compound	symmetry	experiment	method	result
M-type GdTaO4	C2/c	-	Boltzmann equation in r2SCAN	ratio of coherence conductivity κc to total lattice thermal conductivity κL at 300 K (BTE with the r2SCAN functional) 6.80 %; mode-averaged phonon linewidth normalized by frequency at 300 K with the r2SCAN meta-GGA 2.2 %
monoclinic As2Se3	P21/c	As2Se3 (phase not stated): thermal conductivity 1.4 W/(m K) (298 K)	Boltzmann equation in r2SCAN+rVV10	ratio of coherence conductivity κc to total lattice thermal conductivity κL at 300 K (BTE with the r2SCAN functional) 4.00 %; κ_lat anisotropy (most conductive over least conductive direction) at T = 300 K in r2SCAN with a dispersion correction 4.8; lattice thermal conductivity along the least conductive direction at 300 K (BTE, r2SCAN) 0.69 W m-1 K-1; mean relative phonon linewidth at 300 K (dispersion-corrected r2SCAN) 1.2 %; average lattice thermal conductivity at 300 K from the Boltzmann transport equation with r2SCAN 1.90 W m-1 K-1
Na4IrO4	I4/m	-	Boltzmann equation in r2SCAN	ratio of coherence conductivity κc to total lattice thermal conductivity κL at 300 K (BTE with the r2SCAN functional) 5.99 %; mean relative phonon linewidth at 300 K (BTE, r2SCAN) 2.91 %
orthorhombic yttrium trifluoride	-	-	Boltzmann equation in r2SCAN	ratio of coherence conductivity κc to total lattice thermal conductivity κL at 300 K (BTE with the r2SCAN functional) 12.00 %; max/min LTC anisotropy at 300 K (DFT-r2SCAN + BTE) 1.57; lattice thermal conductivity along the least conductive direction at 300 K (BTE, r2SCAN) 3.18 W m-1 K-1; mode-averaged phonon linewidth normalized by frequency at 300 K with the r2SCAN meta-GGA 2.5 %; κl,avg at T = 300 K (r²SCAN) 4.38 W m-1 K-1
BaGe2O5	Cmce	-	Boltzmann equation in r2SCAN	ratio of coherence conductivity κc to total lattice thermal conductivity κL at 300 K (BTE with the r2SCAN functional) 6.80 %; mode-averaged phonon linewidth normalized by frequency at 300 K with the r2SCAN meta-GGA 1.7 %
WMn3O6	R-3, #148	-	Boltzmann equation in r2SCAN	ratio of coherence conductivity κc to total lattice thermal conductivity κL at 300 K (BTE with the r2SCAN functional) 37.11 %; mode-averaged phonon linewidth normalized by frequency at 300 K with the r2SCAN meta-GGA 6.9 %
NbCuK2Se4	Fddd, #70	-	Boltzmann equation in r2SCAN	ratio of coherence conductivity κc to total lattice thermal conductivity κL at 300 K (BTE with the r2SCAN functional) 25.70 %; max/min LTC anisotropy at 300 K (DFT-r2SCAN + BTE) 3.31; lattice thermal conductivity along the least conductive direction at 300 K (BTE, r2SCAN) 0.26 W m-1 K-1; mean relative phonon linewidth at 300 K (BTE, r2SCAN) 7.60 %; κl,avg at T = 300 K (r²SCAN) 0.487 W m-1 K-1
SnMgAsP	I212121, #24	-	Boltzmann equation in r2SCAN+rVV10	ratio of coherence conductivity κc to total lattice thermal conductivity κL at 300 K (BTE with the r2SCAN functional) 0.64 %; max/min LTC anisotropy at 300 K (DFT-r2SCAN + BTE) 1.07; lattice thermal conductivity along the least conductive direction at 300 K (BTE, r2SCAN) 12.28 W m-1 K-1; mean relative phonon linewidth at 300 K (BTE, r2SCAN) 0.84 %; average lattice thermal conductivity at 300 K (r2SCAN+rVV10) 12.7 W m-1 K-1
Nd3AuO	Cmcm	-	Boltzmann equation in r2SCAN	ratio of coherence conductivity κc to total lattice thermal conductivity κL at 300 K (BTE with the r2SCAN functional) 6.95 %; mean relative phonon linewidth at 300 K (BTE, r2SCAN) 2.65 %
K2ThS3	C2/m	-	Boltzmann equation in r2SCAN	ratio of coherence conductivity κc to total lattice thermal conductivity κL at 300 K (BTE with the r2SCAN functional) 8.00 %; max/min LTC anisotropy at 300 K (DFT-r2SCAN + BTE) 1.79; lattice thermal conductivity along the least conductive direction at 300 K (BTE, r2SCAN) 1.31 W m-1 K-1; mean relative phonon linewidth at 300 K (BTE, r2SCAN) 2.20 %; κl,avg at T = 300 K (r²SCAN) 1.8 W m-1 K-1
Ag2ZnGeS4	I-42m	-	Boltzmann equation in r2SCAN+rVV10	ratio of coherence conductivity κc to total lattice thermal conductivity κL at 300 K (BTE with the r2SCAN functional) 15.84 %; max/min LTC anisotropy at 300 K (DFT-r2SCAN + BTE) 2.15; lattice thermal conductivity along the least conductive direction at 300 K (BTE, r2SCAN) 0.61 W m-1 K-1; mean relative phonon linewidth at 300 K (BTE, r2SCAN) 5.28 %; average lattice thermal conductivity at 300 K (r2SCAN+rVV10) 1.08 W m-1 K-1
InY3S6	Pnnm, #58	-	Boltzmann equation in r2SCAN	ratio of coherence conductivity κc to total lattice thermal conductivity κL at 300 K (BTE with the r2SCAN functional) 23.55 %; maximum-to-minimum directional phonon thermal conductivity ratio at 300 K from the r²SCAN functional 2.54; smallest principal value of the lattice thermal conductivity tensor at 300 K calculated with the r²SCAN functional 1.03 W m-1 K-1; mode-averaged phonon linewidth normalized by frequency at 300 K with the r2SCAN meta-GGA 2.7 %; average lattice thermal conductivity at 300 K from the Boltzmann transport equation with r2SCAN 1.59 W m-1 K-1
Cd2ZnS3	Cc	-	Boltzmann equation in r2SCAN+rVV10	ratio of coherence conductivity κc to total lattice thermal conductivity κL at 300 K (BTE with the r2SCAN functional) 1.49 %; max/min LTC anisotropy at 300 K (DFT-r2SCAN + BTE) 1.15; lattice thermal conductivity along the least conductive direction at 300 K (BTE, r2SCAN) 6.68 W m-1 K-1; mean relative phonon linewidth at 300 K (BTE, r2SCAN) 0.94 %; average lattice thermal conductivity at 300 K from the Boltzmann transport equation with r2SCAN 7.20 W m-1 K-1
GaInCu2Te4	I-4, #82	-	Boltzmann equation in r2SCAN+rVV10	ratio of coherence conductivity κc to total lattice thermal conductivity κL at 300 K (BTE with the r2SCAN functional) 1.06 %; max/min LTC anisotropy at 300 K (DFT-r2SCAN + BTE) 1.07; lattice thermal conductivity along the least conductive direction at 300 K (BTE, r2SCAN) 8.17 W m-1 K-1; mean relative phonon linewidth at 300 K (BTE, r2SCAN) 1.21 %; average lattice thermal conductivity at 300 K from the Boltzmann transport equation with r2SCAN 8.56 W m-1 K-1
Ga6La4O15	Ima2, #46	-	Boltzmann equation in r2SCAN	ratio of coherence conductivity κc to total lattice thermal conductivity κL at 300 K (BTE with the r2SCAN functional) 55.43 %; mean relative phonon linewidth at 300 K (BTE, r2SCAN) 4.81 %
fluorite-type Ga2Pt	-	-	Boltzmann equation in r2SCAN	ratio of coherence conductivity κc to total lattice thermal conductivity κL at 300 K (BTE with the r2SCAN functional) 2.79 %; mean relative phonon linewidth at 300 K (BTE, r2SCAN) 2.46 %